Calculated properties

HfSiC2 (#160), +0.5% uniaxial strain along [1-100]
functional: DFT-PBE
remark: doubtful
me*: 0.47 m_0

GeTeO4 (#65), at 5 GPa
functional: DFT-PBEsol
me*: 0.80 m_0

wurtzite AlSb
functional: TPSS
me*: 0.16 m_0
lab value: AlSb (F-43m): electron mass = 0.39 m_e (300 K)

K2HF (#123)
functional: r2SCAN+rVV10
remark: doubtful
me*: 0.75 m_0

ordered Sr0.5Ca0.5SnO3 (#123)
functional: DFT (LDA)
me*: 0.23 m_0

Ag4SO (#215)
functional: BLYP
me*: 0.35 m_0

RbSbTe2 (#166)
functional: r2SCAN+rVV10
me*: 0.18 m_0

YScGaN3 (yttrium scandium gallium nitride) (#156)
functional: DFT (LDA)
me*: 0.35 m_0

CsMnAs (cesium manganese arsenide) (#129)
functional: r2SCAN+rVV10
me*: 0.61 m_0

defect chalcopyrite ZnGa2S4 (I-4)
functional: BLYP+D3(BJ)
me*: 0.24 m_0

SrP3 (strontium phosphide) (#12)
functional: DFT-r2SCAN
me*: 0.42 m_0

RbHf2N3 (rubidium hafnium nitride) (#139)
functional: DFT-r2SCAN
me*: 0.32 m_0

zinc-blende CdTe, at 1 GPa
functional: DFT-PBE
me*: 0.06 m_0
lab value: CdTe (zincblende, F-43m) at ambient pressure: electron mass = 0.1 m_e

AlIn4GaTe3Se3, sheet
functional: DFT-PBE
me*: 0.15 m_0

ordered Ga0.5Al0.5P (#115), +3.6% biaxial strain in the (110) plane
functional: DFT-PBEsol
me*: 0.33 m_0

KYS2 (potassium yttrium sulfide) (#166)
functional: DFT-r2SCAN
me*: 0.57 m_0